mTASK predicts that rhombohedral CdHg₃Zn₃Te₇ (space group R3m, rhombohedral) has a photon energy at which the absorption coefficient reaches 10 μm⁻¹ of 2.224 eV, a reflectivity R(λ = 589 nm) of 26.20 %, an index of refraction at 589 nm of 3.036, an extinction coefficient κ (λ = 589 nm) of 0.408, an index of refraction at 193 nm of 1.960 and an extinction coefficient κ (λ = 193 nm) of 1.677.
r2SCAN predicts that Re12B18H (space group P31m) (no spin) has a formation energy from the elements of -0.37 eV per atom.
HSE06 predicts that the Sc_{Hf}–Sc_{Hf} center in monoclinic HfO₂ (space group P2₁/c, monoclinic) has a binding energy of the complex for EF = Ev + Eg/2 (positive if bound) of -0.18 eV, a binding energy of the complex for n-type limit, EF = Ec (positive if bound) of -0.18 eV and a binding energy of the complex for neutral defects (positive if bound) of 1.21 eV.
HSE06 predicts that a neutral Al interstitial in In3Ga3AlSb7 (space group P1) (28-atom cell) has a calculated largest eigenvalue gap in the neighborhood of the Fermi level of 0.335 eV and a calculated energy gap between occupied and unoccupied states of 0.000 eV.
HSE06 + spin-orbit coupling gives orthorhombic TaRhGe (space group Pnma, orthorhombic) a σ/τ (undoped, 300 K) of 43 ×10¹⁸ per Ω m s, a σ/τ (undoped, 600 K) of 47 ×10¹⁸ per Ω m s and a σ/τ (undoped, 900 K) of 51 ×10¹⁸ per Ω m s.
r2SCAN+rVV10 predicts that monoclinic Ni₂Te₃Se (space group C2/m, monoclinic) has a σ_abs/V for a small spherical nanoparticle in water at λ = 400–700 nm of 21 μm²/μm³ and a σ_abs/V for a small spherical nanoparticle in water at λ = 700–1350 nm of 4.0 μm²/μm³.
r2SCAN predicts that the (100) surface of Ca2SiO3(OH)2 (space group Pbca) (ending in H over O, O (out of SiO), Si (out of SiO), Ca, O, OH and O) has a γ_surf of 0.75 J m-2.
r2SCAN predicts that the (102) surface of Ca16Si14BAsN32 (space group P2) has a γ_surf of 1.54 J m-2.